PbGe3Si (space group Imm2), +1.5% uniaxial strain along [010] | DFT-r2SCAN | lowest zone-center optical phonon frequency (negative if imaginary) 33.64 cm⁻¹
SnC2N4 (space group Pn-3m) | DFT-r2SCAN | lowest zone-center optical phonon frequency (negative if imaginary) -143.2 cm⁻¹
zirconium titanium vanadium nitride Zr4TiVN6 (space group Amm2) | PET-OMat-S (machine-learned potential) | lowest zone-center optical phonon frequency (negative if imaginary) 108.1 cm⁻¹
Ni5Al3 (space group Cmmm), +3% biaxial strain in the (010) plane | DFT-HSE06 | lowest zone-center optical phonon frequency (negative if imaginary) 109.0 cm⁻¹
thallium selenide Tl2Se (space group P-3m1) | vdW-DF-cx | lowest zone-center optical phonon frequency (negative if imaginary) 57.01 cm⁻¹
CsRbThBaS4 (space group P2/m) | DFT-r2SCAN | lowest zone-center optical phonon frequency (negative if imaginary) 44.58 cm⁻¹
cadmium aluminum sulfide CdAl2S4 (space group R-3m), lattice fixed to that of MgAl2S4 | rVV10 | lowest zone-center optical phonon frequency (negative if imaginary) 49.95 cm⁻¹
intermetallic Zn2ScPd2 (space group C2/m) | DFT-PBEsol | lowest zone-center optical phonon frequency (negative if imaginary) 86.11 cm⁻¹
intermetallic CsNa5Bi2 (space group P3m1) | DFT-r2SCAN | lowest zone-center optical phonon frequency (negative if imaginary) 24.83 cm⁻¹
Na2Pt3Se4 (space group Fmmm) | DFT-PBEsol | lowest zone-center optical phonon frequency (negative if imaginary) -44.66 cm⁻¹
titanium carbide TiC (space group Cmmm) | DFT-PBEsol | lowest zone-center optical phonon frequency (negative if imaginary) 156.5 cm⁻¹
LaMnSbO6 (space group P312), (10-10) plane strained biaxially by -3%, remaining dimensions unchanged | MACE-MPA-0 (machine-learned potential) | lowest zone-center optical phonon frequency (negative if imaginary) 103.3 cm⁻¹
tetragonal LiBO2 | DFT-PBEsol | lowest zone-center optical phonon frequency (negative if imaginary) 303.9 cm⁻¹ | average lattice thermal conductivity at 300 K 32.97 W/(m K) | κ_lat ⊥ c at 300 K 32.23 W/(m K) | phonon thermal conductivity along the c-axis at 300 K 34.44 W/(m K) | mean κ_lat of the monoisotopic crystal at T = 300 K 34.02 W/(m K)
silver calcium lead bromide Ag2CaPbBr6 (space group R3), lattice fixed to that of Na2CaPbBr6 | PET-OMAD-S (machine-learned potential) | lowest zone-center optical phonon frequency (negative if imaginary) 27.52 cm⁻¹
chalcopyrite CuAlSe2 (space group I-42d), +0.75% uniaxial strain along [110] | DFT-PBEsol | lowest zone-center optical phonon frequency (negative if imaginary) 61.05 cm⁻¹
magnesium cadmium oxide MgCdO2 (space group I-42d), 12 GPa | DFT-PBEsol | lowest zone-center optical phonon frequency (negative if imaginary) 108.7 cm⁻¹ | average high-frequency dielectric constant 4.578 | zero-frequency electronic refractive index (directional average) 2.140 | Δn (ne − no) 0.039
Cu2Al2S3Te (space group C2), +2.25% biaxial strain in the (100) plane, other dimensions held | DFT-PBEsol | lowest zone-center optical phonon frequency (negative if imaginary) 71.66 cm⁻¹
HfWNb2C4 (space group Pmmm) | PET-OMat-S (machine-learned potential) | lowest zone-center optical phonon frequency (negative if imaginary) 81.88 cm⁻¹
copper zinc lead sulfide Cu2ZnPbS4 (space group P-42m) | PET-OMAD-S (machine-learned potential) | lowest zone-center optical phonon frequency (negative if imaginary) 70.46 cm⁻¹
beryllium zinc selenide BeZn4Se5 (space group I-4) | DFT-r2SCAN | lowest zone-center optical phonon frequency (negative if imaginary) 82.95 cm⁻¹ | average high-frequency dielectric constant 6.232 | zero-frequency electronic refractive index (directional average) 2.496 | Δn (ne − no) 0.003
Ca2I3Br (space group P-3m1) | DFT-PBEsol | lowest zone-center optical phonon frequency (negative if imaginary) 10.55 cm⁻¹
W3MoS5Se3 (space group P3m1) | GFN1-xTB (tight binding) (remark: doubtful: it relaxed to a cell whose proportions differ from the given one's by over 8%) | lowest zone-center optical phonon frequency (negative if imaginary) 14.98 cm⁻¹
iron hafnium silicide Fe4HfSi3 (space group P4/mmm) | SevenNet-0 (machine-learned potential) | lowest zone-center optical phonon frequency (negative if imaginary) 89.74 cm⁻¹
In4GaP4Sb (space group Imm2), 3 GPa | PET-MAD-S 1.6 (machine-learned potential) | lowest zone-center optical phonon frequency (negative if imaginary) 33.10 cm⁻¹